DFT results

compound; symmetry; theory; result
orthorhombic TaIr₅; Cmmm, #65; DFT-LDA; volume of the unit cell (Z = 2) 171.0 Å³
monoclinic RuCu₁₁; C2/m, #12; HSE06 hybrid DFT; "volume of the unit cell (Z = 2) 290.7 Å³; volume per atom 12.11 Å³"
half-Heusler HoNiSb; -; r2SCAN meta-GGA; "volume of the unit cell 248.4 Å³; number of formula units Z 4"
rhombohedral NaLu₂AuO₄; R-3m, #166; r2SCAN meta-GGA; volume of the unit cell (hexagonal axes, 24 atoms) 349.2 Å³
trigonal GaAl₃AsSb₃; P3m1, #156; DFT (PBEsol); "volume of the unit cell 221.4 Å³; number of formula units Z 1"
monoclinic ScSb₃Se₂Te₄; Pm, #6; SevenNet-0+D3(BJ) (machine-learned potential); "volume of the unit cell 291.7 Å³; number of atoms in the cell 10"
NbMoSi; Pnma; r2SCAN+rVV10; volume of the unit cell (12 atoms) 184.7 Å³
triclinic CoNi₂B; P1, #1; DFT (PBEsol); "volume of the unit cell 143.6 Å³; number of atoms in the cell 16"